DFT results

[DD-RSH-CAM] Sr2GaAlSe5 (Cmc21), N on Se's site, site 4a at 0 0.31 0.29: charge-state transition level (0/-1) referenced to the VBM = 1.37 eV, charge-state transition level (0/-1) under the CBM = 1.28 eV